Computed values

PET-MAD-S 1.6 (machine-learned potential) run on TlCuSe (space group P63/mmc) finished: cell volume V = 143.1 Å³, number of atoms in the cell = 6, volume per atom = 23.85 Å³
r²SCAN run on Sc6HfNb5O24 (space group P-1) finished: cell volume = 846.7 Å³, number of formula units Z = 2
r²SCAN run on Li2AuSn (space group F-43m) finished: unit-cell volume = 271.8 Å³, number of atoms in the cell = 16
PET-OMAD-S (machine-learned potential) run on TiHf2NbC4 (space group R3m) finished: volume of the unit cell (hexagonal axes, 24 atoms) = 271.9 Å³
PET-OMat-S (machine-learned potential) run on rock-salt HgO finished: volume of the conventional unit cell = 119.9 Å³, number of formula units Z = 4, volume per atom = 14.99 Å³
r²SCAN run on BaGdAgTe3 (space group Cmcm) finished: cell volume V (Z = 4) = 796.1 Å³
GGA-PBEsol run on La2In2Ge2O (space group I4/mmm) finished: volume of the unit cell (Z = 2) = 322.6 Å³
r²SCAN run on Zr2IrGa8 (space group P4/mmm) finished: conventional cell volume (Z = 1) = 187.9 Å³